Simulation summary

crystal	symmetry	method	remark	result
AcO<sub>8</sub>Sr<sub>3</sub>V<sub>2</sub>	C2, monoclinic	DFT-HSE06	-	computed energy gap 1.6 eV
K10SrSi12	I-43m	DFT-r2SCAN	-	electron effective mass 1.40 m_e
Sr2IrO4	I41/acd	DFT-r2SCAN	-	shear elastic modulus 51 GPa; modulus of elasticity 137 GPa
Al<sub>4</sub>As<sub>2</sub>GaSb<sub>3</sub>	I-4m2, tetragonal	DFT-PBEsol	-	aggregate shear-wave velocity V<sub>S</sub> 2.725 km/s; Debye temperature from elastic constants 302.4 K
antifluorite GeMg<sub>2</sub>	-	HSE06+SOC	-	Seebeck coefficient at zero doping and 300 K with 1/τ(E) ∝ DOS(E) -425 uV/K; Seebeck coefficient at zero doping and 600 K with 1/τ(E) ∝ DOS(E) -268 uV/K; Seebeck coefficient at zero doping and 900 K with 1/τ(E) ∝ DOS(E) -193 uV/K
non-crystalline Te<sub>0.52</sub>Sb<sub>0.34</sub>P<sub>0.14</sub>	-	r2SCAN with HSE06's shift	a learned potential made the glass; this method failed a lab check: Tauc gap, between like materials	computed Tauc optical gap 0.675 eV
AlAu<sub>3</sub>Ga<sub>4</sub>Y<sub>2</sub>	P-4m2, tetragonal	DFT-r2SCAN	-	σ<sub>abs</sub>/V for a small spherical nanoparticle in water at λ = 400–700 nm 15 μm²/μm³; σ<sub>abs</sub>/V for a small spherical nanoparticle in water at λ = 700–1350 nm 6.4 μm²/μm³
Al<sub>2</sub>GaP<sub>3</sub>	P3m1, trigonal	GFN1-xTB (tight binding)	without LO-TO splitting	highest optical phonon frequency at Γ 390 cm-1